DFT results

r2SCAN+U gives monoclinic Mn3Tl2O8 (C2/m, monoclinic) a total magnetic moment of 0.00 μB/formula unit.

r2SCAN+rVV10 predicts that tetragonal MnCo3Fe2 (P4mm, tetragonal) (remark: another spin order may be lower) has a total spin moment of 14.48 μB/formula unit.

r2SCAN+rVV10 gives tetragonal TaSnAlO6 (P-421m, tetragonal) a net magnetic moment of 0.00 μB/formula unit.

r2SCAN+rVV10 gives Sb2SeS2 (P21/m) a total spin moment of 0.00 μB/formula unit.